DFT results

| formula | space group | method | result |
|---|---|---|---|
| HfZrPbSrO6 | No. 82 | GGA-PBEsol | cell volume V (20 atoms) 273.1 Å³; volume per atom 13.65 Å³ |
| Ni3Pd2 | No. 139 | EAM (force field) | cell volume V 126.1 Å³; number of formula units Z 2 |
| SnO2 | No. 227 | DFT-LDA | cell volume V (24 atoms) 678.8 Å³ |
| NbTiLu2O7 | No. 8 | MACE-MPA-0 (machine-learned potential) | cell volume V (Z = 2) 331.2 Å³ |
| Ti2SSe3 | P3m1 | rev-vdW-DF2 | cell volume V (6 atoms) 127.6 Å³ |
| Sr3Sc2O7 | I4/mmm | r²SCAN | cell volume V (Z = 2) 347.8 Å³ |
| TiLa2N2S2 | No. 139 | GGA-PBEsol | cell volume V 238.0 Å³; number of atoms in the cell 14 |
| IrSnTe4 | P2/m | HSE06+D3(BJ) | cell volume V (Z = 1) 152.1 Å³; volume per atom 25.35 Å³ |
| AlB3N3As | Pmm2 | r2SCAN+D3(BJ) | cell volume V 95.35 Å³; number of formula units Z 1 |
| Ti3ZrGe4Si4 | No. 5 | GGA-PBEsol | cell volume V 366.2 Å³; number of atoms in the cell 24 |
| Cu3AgO2 | No. 214 | r2SCAN+U | cell volume V (Z = 8) 679.2 Å³; volume per atom 14.15 Å³ |
| Pb9Sn4Si3 | No. 156 | GGA-PBEsol | cell volume V 559.1 Å³; number of formula units Z 1 |
| Hg5Cd11P32 | P1 | r2SCAN+rVV10 | cell volume V 1107 Å³; number of formula units Z 1 |
| Zn4CdS4Se | No. 160 | PET-OMAD-S (machine-learned potential) | cell volume V (hexagonal axes) 624.8 Å³; number of formula units Z 3 |
| Sn2P2Se6 | No. 7 | r2SCAN+rVV10 | cell volume V (20 atoms) 523.8 Å³ |
| Hf2O3Se | No. 11 | r2SCAN+rVV10 | cell volume V 341.5 Å³; number of formula units Z 4 |